Computed values

| crystal | symmetry | theory | result |
|---|---|---|---|
| Ta4Mo3 | I4/mmm | r2SCAN | partial DOS of Ta 5d states at EF per eV and Ta atom 0.63; partial DOS of Mo 4d states at EF per eV and Mo atom 0.90 |
| La3Cu4In2 | C2/m | r2SCAN | partial DOS of La 5d states at EF per eV and La atom 1.05; partial DOS of La 4f states at EF per eV and La atom 0.10; partial DOS of Cu 3d states at EF per eV and Cu atom 0.087; partial DOS of In 5s states at EF per eV and In atom 0.035; partial DOS of In 5p states at EF per eV and In atom 0.62 |
| Y2Cu2In3 | C2/m | r2SCAN | partial DOS of Y 4d states at EF per eV and Y atom 0.61; partial DOS of Cu 3d states at EF per eV and Cu atom 0.075; partial DOS of In 5s states at EF per eV and In atom 0.034; partial DOS of In 5p states at EF per eV and In atom 0.26 |
| Sr2Sc2Si2O | I4/mmm | r2SCAN | partial DOS of Sr 4d states at EF per eV and Sr atom 0.009; partial DOS of Sc 3d states at EF per eV and Sc atom 0.057; partial DOS of Si 3p states at EF per eV and Si atom 0.066; partial DOS of O 2p states at EF per eV and O atom 0.008 |
| Ta3Nb4In | P4/mmm | r2SCAN | partial DOS of Ta 5d states at EF per eV and Ta atom 0.86; partial DOS of Nb 4d states at EF per eV and Nb atom 1.03; partial DOS of In 5s states at EF per eV and In atom 0.079; partial DOS of In 5p states at EF per eV and In atom 0.39 |
| NbW2Mo | F-43m | r2SCAN | partial DOS of Nb 4d states at EF per eV and Nb atom 0.26; partial DOS of W 5d states at EF per eV and W atom 0.36; partial DOS of Mo 4d states at EF per eV and Mo atom 0.46 |
| Sr2MgAg3 | Fmmm | r2SCAN | partial DOS of Sr 4d states at EF per eV and Sr atom 0.64; partial DOS of Ag 4d states at EF per eV and Ag atom 0.028 |
| Ta4AlSiC2 | P-6m2 | r2SCAN | partial DOS of Ta 5d states at EF per eV and Ta atom 0.43; partial DOS of Al 3p states at EF per eV and Al atom 0.063; partial DOS of Si 3p states at EF per eV and Si atom 0.30; partial DOS of C 2p states at EF per eV and C atom 0.056 |
| Sr2AuSn | P21/m | r2SCAN | partial DOS of Sr 4d states at EF per eV and Sr atom 0.43; partial DOS of Au 5d states at EF per eV and Au atom 0.059; partial DOS of Sn 5s states at EF per eV and Sn atom 0.025; partial DOS of Sn 5p states at EF per eV and Sn atom 0.85 |
| Hf3RuCu2 | P4/mmm | r2SCAN | partial DOS of Hf 5d states at EF per eV and Hf atom 0.80; partial DOS of Ru 4d states at EF per eV and Ru atom 0.24; partial DOS of Cu 3d states at EF per eV and Cu atom 0.16 |
| Fe2IrGe | F-43m | r2SCAN | partial DOS of Fe 3d states at EF per eV and Fe atom 0.59; partial DOS of Ir 5d states at EF per eV and Ir atom 0.56; partial DOS of Ge 4s states at EF per eV and Ge atom 0.028; partial DOS of Ge 4p states at EF per eV and Ge atom 0.20 |
| Ta5Mn4P4 | I4/m | r2SCAN | partial DOS of Ta 5d states at EF per eV and Ta atom 0.51; partial DOS of Mn 3d states at EF per eV and Mn atom 0.77; partial DOS of P 3p states at EF per eV and P atom 0.074 |